First-principles data

We ran r2SCAN+rVV10 on Fm-3m NaCl(100) on F-43m AlSb(100) and found that its interface separation energy is 0.244 J/m^2, its closest atomic contact across the interface is 2.46 Å and its interface dipole potential step ΔV is -2.11 eV.
We ran r2SCAN+rVV10 on Sb2Te3(0001) [R-3m] deposited on HfS2(0001) [P-3m1] and found that its interface separation energy is 0.257 J/m^2, its closest atomic contact across the interface is 3.58 Å and its interface dipole potential step ΔV is -0.571 eV.
We ran r2SCAN+rVV10 on P6/mmm CoSn(10-10) on P-3m1 ZrS2(0001) (remark: this method failed a lab check: work of separation) and found that its interface separation energy is 1.06 J/m^2.
When Pbcn Mo2C(010) on P-1 HfZrO4(101) [baddeleyite (-101)] is calculated with r2SCAN+rVV10 (remark: this method failed a lab check: work of separation), the interface separation energy is 2.26 J/m^2.
When V(110) on TiN(001) (rock salt structure) is calculated with r2SCAN+rVV10, the work of interfacial separation per unit area is 3.58 J/m^2, the min(W_sep, 2γ_metal) is 3.58 J/m^2, the equilibrium contact angle is 77.0 deg and the metal–substrate distance is 1.89 Å.
When Hf(10-10) [P63/mmc] deposited on ScSi(001) [Cmcm] is calculated with r2SCAN+rVV10, the interface separation energy is 2.84 J/m^2, the closest atomic contact across the interface is 2.60 Å and the contact potential difference Φ(Hf) − Φ(ScSi) is 0.26 eV.
We ran r2SCAN+rVV10 on Immm Nb3B4(001) on Cmcm CaAg(010) and found that its interface separation energy is 2.04 J/m^2, its closest atomic contact across the interface is 2.84 Å and its contact potential difference Φ(Nb3B4) − Φ(CaAg) is 1.36 eV.
When MoTe2(001) [P21/m] deposited on Th(111) [Fm-3m] is calculated with r2SCAN+rVV10, the interface separation energy is 1.82 J/m^2, the closest atomic contact across the interface is 3.16 Å and the contact potential difference Φ(MoTe2) − Φ(Th) is 0.974 eV.
We ran r2SCAN+rVV10 on Er2O2Se(0001) [P-3m1] deposited on Al2O3(0001) [R-3c] and found that its interface separation energy is 1.38 J/m^2, its closest atomic contact across the interface is 1.80 Å and its interface dipole potential step ΔV is 1.37 eV.
When LaRh(010) [Cmcm] deposited on MgO(100) [Fm-3m] is calculated with r2SCAN+rVV10 (remark: this method failed a lab check: work of separation), the interface separation energy is 0.555 J/m^2.
When Mg(0001) [P63/mmc] deposited on PrMg(110) [Pm-3m] is calculated with r2SCAN+rVV10, the interface separation energy is 1.58 J/m^2, the closest atomic contact across the interface is 3.04 Å and the contact potential difference Φ(Mg) − Φ(PrMg) is 0.420 eV.
When Ga2O3(10-11) [R-3c] deposited on KLaTe2(10-14) [R-3m] is calculated with r2SCAN+rVV10, the interface separation energy is 0.83 J/m^2, the closest atomic contact across the interface is 2.32 Å and the interface dipole potential step ΔV is 1.21 eV.
When MoO2(100) [P42/mnm] deposited on LiI(100) [Fm-3m] is calculated with r2SCAN+rVV10 (remark: this method failed a lab check: work of separation), the interface separation energy is 0.34 J/m^2.
When SrTl(100) [Pm-3m] deposited on BaB2O4(11-20) [R3c] is calculated with r2SCAN+rVV10 (remark: this method failed a lab check: work of separation), the interface separation energy is 0.67 J/m^2.
We ran r2SCAN+rVV10 on CoSi(100) [P213] deposited on TiO2(100) [P42/mnm] (remark: this method failed a lab check: work of separation) and found that its interface separation energy is 0.933 J/m^2.
When Ba2ZrS4(001) [I4/mmm] deposited on Ca2Si(001) [Pnma] is calculated with r2SCAN+rVV10, the interface separation energy is 0.89 J/m^2 and the closest atomic contact across the interface is 2.75 Å.
We ran r2SCAN+rVV10 on MoSe2(0001) [P63/mmc] deposited on GaS(0001) [P63/mmc] and found that its interface separation energy is 0.27 J/m^2, its closest atomic contact across the interface is 3.52 Å and its interface dipole potential step ΔV is 0.02 eV.
We ran r2SCAN+rVV10 on P6/mmm HfB2(10-11) on P-6m2 WC(10-10) and found that its interface separation energy is 4.42 J/m^2, its closest atomic contact across the interface is 1.61 Å and its contact potential difference Φ(HfB2) − Φ(WC) is -1.06 eV.
When Sr3SnO(110) [Pm-3m] deposited on InAs(110) [F-43m] is calculated with r2SCAN+rVV10 (remark: this method failed a lab check: work of separation), the interface separation energy is 1.00 J/m^2.
When Nb5B6(010) [Cmmm] deposited on VH2(110) [Fm-3m] is calculated with r2SCAN+rVV10, the interface separation energy is 3.91 J/m^2, the closest atomic contact across the interface is 1.94 Å and the contact potential difference Φ(Nb5B6) − Φ(VH2) is 0.17 eV.
We ran r2SCAN+rVV10 on Fm-3m Fe3Si(110) on P-4m2 InGaAs2(112) [zincblende (110)] (remark: this method failed a lab check: work of separation) and found that its interface separation energy is 2.06 J/m^2.
We ran r2SCAN+rVV10 on Ar(110) [Fm-3m] deposited on CdP2(100) [Pna21] and found that its interface separation energy is 0.154 J/m^2, its closest atomic contact across the interface is 3.20 Å and its interface dipole potential step ΔV is -0.318 eV.
We ran r2SCAN+rVV10 on Pm-3m FeCo(110) on Pnnm OsP2(010) (remark: this method failed a lab check: work of separation) and found that its interface separation energy is 3.34 J/m^2.
We ran r2SCAN+rVV10 on InNbO4(110) [P2/c] deposited on InP(110) [F-43m] and found that its interface separation energy is 0.680 J/m^2, its closest atomic contact across the interface is 2.15 Å and its interface dipole potential step ΔV is 0.0978 eV.
We ran r2SCAN+rVV10 on Pnnm NiSb2(101) on Cmcm LaRh(010) and found that its interface separation energy is 1.70 J/m^2, its closest atomic contact across the interface is 2.66 Å and its contact potential difference Φ(NiSb2) − Φ(LaRh) is 1.90 eV.
We ran r2SCAN+rVV10 on TiN(100) [Fm-3m] deposited on SrTiO3(100) [Pm-3m] (remark: this method failed a lab check: work of separation) and found that its interface separation energy is 1.57 J/m^2.
When Im-3m Fe(100) on Fm-3m SrO(100), fit 2 is calculated with r2SCAN+rVV10 (remark: this method failed a lab check: work of separation), the interface separation energy is 0.824 J/m^2.
When InGaN2(010) [Pmc21] [wurtzite (10-10)] deposited on Cu2CdSiSe4(110) [Pmn21], lattice match 2 is calculated with r2SCAN+rVV10, the interface separation energy is 0.897 J/m^2, the closest atomic contact across the interface is 1.94 Å and the interface dipole potential step ΔV is -0.0131 eV.
We ran r2SCAN+rVV10 on Os(10-11) [P63/mmc] deposited on HfO2(010) [Pbca] (remark: this method failed a lab check: work of separation) and found that its interface separation energy is 2.40 J/m^2.
When LiZnP(110) [F-43m] deposited on GaN(110) [F-43m] is calculated with r2SCAN+rVV10, the interface separation energy is 1.01 J/m^2, the closest atomic contact across the interface is 1.96 Å and the interface dipole potential step ΔV is -0.210 eV.
When a film of Nb(110) on BeAl2O4(101) is calculated with r2SCAN+rVV10 (remark: this method failed a lab check: a work of adhesion's change between two substrates), the work of interfacial separation per unit area is 1.90 J/m^2, the min(W_sep, 2γ_metal) is 1.90 J/m^2 and the equilibrium contact angle is 104 deg.
When WSe2(0001) [P63/mmc] deposited on InP(110) [F-43m] is calculated with r2SCAN+rVV10, the interface separation energy is 0.265 J/m^2, the closest atomic contact across the interface is 3.37 Å and the interface dipole potential step ΔV is -0.120 eV.